Simulation summary

NbRh5In4 (P4/mmm) by MACE-MPA-0 (machine-learned potential) -> conventional cell volume (10 atoms) 168.6 Å³
pyrite-type NiSe2 by r2SCAN -> conventional cell volume 219.7 Å³, number of atoms in the cell 12, volume per atom 18.31 Å³